Simulation summary

1T-RhTe2 in P-3m1 by r²SCAN+rVV10 → 450 nm reflectance 56 %, 550 nm reflectance 55 %, 633 nm reflectance 55 %, 650 nm reflectance 55 %
Ti$_4$IrZn in No. 123 by optB88-vdW → DOS within ~0.2 eV of E$_F$ 0.701 states/eV per atom
Ca$_2$InCl$_5$ in No. 63 by r²SCAN+rVV10 → calculated direct band gap 4.25 eV
LiMnN$_2$ in No. 122 by DFT-r2SCAN → maximum magnetic moment on an individual atom 1.46 Bohr magnetons, spontaneous magnetization 0.00 T, energy of the lowest non-ferromagnetic order relative to the ferromagnetic state -10 meV per magnetic atom
MnCoGe in No. 189 by DFT-r2SCAN (remark: metallic, and in good metals electrons carry most of the heat) → K/G 1.76, longitudinal speed of sound 5.52 km s⁻¹, transverse wave speed c$_T$ 3.14 km s⁻¹, Debye sound velocity v$_D$ 3.49 km s⁻¹, Θ$_D$ 446 K, minimum lattice thermal conductivity 1.2 W/mK
AlZr$_4$Se$_8$ in No. 216 by DFT-r2SCAN (remark: metallic, and in good metals electrons carry most of the heat) → K/G 2.24, longitudinal speed of sound 4.27 km s⁻¹, transverse wave speed c$_T$ 2.26 km s⁻¹, Debye sound velocity v$_D$ 2.53 km s⁻¹, Θ$_D$ 259 K, minimum lattice thermal conductivity 0.58 W/mK
Pd$_2$Au$_8$Sn in No. 12 by DFT-r2SCAN → real relative permittivity (n² − k²) at 633 nm -10, imaginary part of the dielectric constant at a wavelength of 633 nm 14
KSb2Cl7 in P-1 by r²SCAN+rVV10 → V$_{zz}$(K) -0.73 ×10²¹ V/m², η of the EFG at K 0.87, magnitude of C$_Q$(K) 1.06 MHz, highest-frequency K NQR line 0.591 MHz
Ge$_4$SiC$_5$ in No. 8 by DFT-PBEsol → volume per atom 12 Å³ per atom
Pr(SO$_4$)Cl in No. 14 by DFT-r2SCAN → RMS atomic displacement (Cl, a axis, 298 K) 0.098 Å, RMS atomic displacement (Cl, b axis, 298 K) 0.102 Å, rms vibrational amplitude of chlorine in the c direction at 298 K 0.100 Å, RMS atomic displacement (O, a axis, 298 K) 0.103 Å, RMS atomic displacement (O, b axis, 298 K) 0.109 Å, rms vibrational amplitude of oxygen in the c direction at 298 K 0.123 Å
Fd-3m YIr2(100) on Fd-3m Si(100) by r²SCAN+rVV10 → shortest interatomic distance across the interface 2.30 Å, interface dipole barrier -0.86 eV
Cu$_2$InGaSe$_4$ in No. 121, hole carriers by r²SCAN + spin-orbit coupling (remark: The undoped crystal's own electrons and holes change the coefficient by 10 μV/K or more up to 10¹⁹ per cm³ at 300 K, up to 10¹⁹ at 600 K and up to 10²⁰ at 900 K, and the second set's often at heavier doping and lower temperature too. Those values, of which some even have their sign reversed, hang on the gap, and on giving electrons and holes the same relaxation time. r2SCAN usually makes a gap too narrow. HSE06 gives these bands a gap of 0.78 eV) → (PF/τ)_max (300 K) 13 ×10¹⁰ W/(m K² s), (PF/τ)_max (600 K) 42 ×10¹⁰ W/(m K² s), (PF/τ)_max (900 K) 70 ×10¹⁰ W/(m K² s)
Ba2AuAl7 in P-4m2 by DFT-r2SCAN → bare plasma frequency ω$_{pl}$ 3.62 eV, square root of the mean-square Fermi velocity 5.81 ×10⁵ m/s, ρ·λ 23.7 ×10⁻¹⁶ Ω m², plasma frequency along the direction where it is lowest 2.33 eV, maximum plasma frequency 4.12 eV, ρλ along the most favorable axis 19.4 ×10⁻¹⁶ Ω m²
Sr$_2$Bi$_2$O$_5$ in No. 62, conduction-band electrons by HSE06 + spin-orbit coupling → (PF/τ)_max (300 K) 21 ×10¹⁰ W/(m K² s), (PF/τ)_max (600 K) 45 ×10¹⁰ W/(m K² s), (PF/τ)_max (900 K) 67 ×10¹⁰ W/(m K² s)
Y2Ag2HfZrS8 in C2/m by DFT-PBEsol → volume per atom 23 Å³ per atom
LiCuSe in No. 216, on the lattice of LiCuS by DD-r²SCANH → calculated direct gap E$_g$,dir 2.220 eV